First-principles data

## rhombohedral potassium niobium oxide
DFT-r2SCAN results
total spin moment: 0.00 μB per formula unit

## osmium silicide Os7Si8 (R3, #146)
DFT-r2SCAN results
magnetic moment: 0.00 μB/formula unit

## Eu2VSbO7 (Ima2)
DFT-r2SCAN results
magnetic moment per formula unit: 14.00 μB

## Ba2InZrO6 (P4/mmm)
DFT-r2SCAN results
net magnetic moment: 0.98 μB/formula unit

## ZrCo5 intermetallic (F-43m, #216)
AM05+SOC results
magnetic moment: 6.63 μB per formula unit

## uranium manganese carbide UMnC2 (Pnma, #62)
DFT-r2SCAN results
total magnetic moment: 0.00 μB/formula unit

## sodium nickel nitride Na2NiN (P2/c, #13)
DFT-r2SCAN results
magnetic moment: 0.00 μB/formula unit

## Fe2TiO4 (Imma)
vdW-DF-cx results
magnetic moment per formula unit: 0.2 μB

## Hf3Si3As2Te (Pnma, #62)
DFT-r2SCAN results
magnetic moment: 0.00 μB/formula unit

## manganese iron tantalum oxide Mn2FeTaO6 (R3, #146)
DFT-HSE06 results
total magnetic moment per formula unit: 0.00 μB

## Sr2PCl (C2/m, #12)
DFT-r2SCAN results
magnetic moment: 0.00 μB per formula unit

## cesium indium telluride CsInTe2 (C2/c, #15)
r²SCAN+rVV10 results
total spin moment: 0.00 μB per formula unit